First-principles data

Crystal, Symmetry, Method, Net moment [μB/formula unit]
Ba₆CuNb₆O₃₀Rb₂Ta₃, "P2/m, monoclinic", r²SCAN, 0.00
Be₃S₂Se, "P3m1, trigonal", r²SCAN, 0.00
B₂RuTa₂, "P4/mnc, tetragonal", GGA-PBE, 0.00
CsMo₃Se₃, "P6₃/m, hexagonal", r²SCAN, 0.00